Simulation summary

At the SCAN level, Pb3SSe2 (space group P21/m, #11) shows a calculated maximum bandgap in the neighbourhood of the Fermi energy of 0.587 eV and a calculated occupied-unoccupied gap of 0.587 eV.
According to r2SCAN, Sr3La3Si4 (space group Amm2) has a smallest silicon–silicon separation d_min of 2.41 angstrom, a minimum lanthanum–silicon bond distance d_min of 3.22 angstrom and a minimum strontium–silicon bond distance d_min of 3.23 angstrom.
At the r2SCAN level, Ni6GaAl2 (space group P-3m1, #164) (remark: elastically unstable) shows a calculated density of 7.78 g/cm^3.
At the r2SCAN+U level, Mn7SbO8(AsO4) (space group Imma) shows a Weiss temperature θ_W of -238 K.
According to PET-OMat-S (machine-learned potential), CdIrLi2 (space group I4/mmm, #139) has a volume per atom of 14.9 Å^3/atom.
According to r2SCAN+rVV10, a disordered solid solution of HgSeTe (Te fraction 0.381) (space group P3221, #154) has a formation energy per atom of -0.20 eV/atom.
According to r2SCAN, Mn2Co8Al5In (space group P2/m) has a N(E) within ~0.4 eV of E_F of 0.559 states/eV per atom, a spin polarization P close to the Fermi level of 20.11 %, a maximum site-projected spin moment of 3.318 Bohr magnetons and a formation energy referenced to the R-3m phases of MnCo4In3 and MnCo4Al3 of 35.44 meV per atom.
According to r2SCAN, MnCo4Ga3 (space group Pmmm, #47) has a manganese electric field gradient (V_zz) of -1.97 ×10²¹ V/m², a quadrupole asymmetry parameter for manganese of 0.27, a Mn NQCC (absolute value) of 15.8 MHz and a highest zero-field quadrupole resonance frequency of the Mn nuclei of 4.66 MHz.
According to r2SCAN+rVV10, LiCaBi (space group P-62m) has a formation energy per atom of -0.96 eV/atom.
At the LDA level, RbLiS (space group P4/nmm) (remark: doubtful: it includes the strain energy of another functional's geometry) shows a formation energy per atom of -1.33 eV/atom.
According to r2SCAN shifted to the HSE06 gap, YNbRh2Sb2 (space group Pmn21) has a zero-frequency electronic refractive index of 3.99, a high-frequency dielectric constant of 15.9, a n(589 nm) of 5.64, a long-wavelength birefringence of 0.027, a birefringence at 589 nm of 0.179 and a direct absorption edge (α = 1 μm⁻¹) of 1.76 eV.
According to r2SCAN, SrNiCuSi (space group P63mc, #186) (+1.6% uniaxial strain along [11-20], other dimensions held) has a N(E) within ~0.2 eV of E_F of 0.420 states/eV per atom, a strain-induced change in total energy of 2.427 meV per atom and a longitudinal stress in uniaxial tension (+) or compression (−) of 2.735 GPa.
According to r2SCAN, Ca2AgIn (space group P4/mmm, #123) has a partial DOS of Ca 3d states at E_F per eV and Ca atom of 0.48, a partial DOS of Ag 4d states at E_F per eV and Ag atom of 0.052, a partial DOS of In 5s states at E_F per eV and In atom of 0.031 and a partial DOS of In 5p states at E_F per eV and In atom of 0.87.
According to r2SCAN, Mn4Pd5Pt (space group C2/m, #12) has a mean atoms-in-molecules (AIM) charge on Mn of 0.88 e, a mean atoms-in-molecules (AIM) charge on Pd of -0.53 e and a mean atoms-in-molecules (AIM) charge on Pt of -0.89 e.
At the r2SCAN level, CuZn2TeO6 (space group P21/c) shows a B/G of 2.46, a v_l of 5.81 km/s, a v_t of 2.99 km/s, a mean sound speed of 3.34 km/s, a Debye temperature of 452 K and a lower limit of lattice thermal conductivity of 1.3 W/(m·K).
According to PBEsol, Li2InAlTe4 (space group I-4) has a C33 of 39.30 GPa, a C44 of 16.50 GPa, an ω_max(Γ) of the simulation cell of 333.1 cm-1, a Voigt-Reuss-Hill Poisson ratio ν_VRH of 0.320, a polycrystalline longitudinal sound velocity of 3.095 km/s and a v_t (polycrystal) of 1.592 km/s.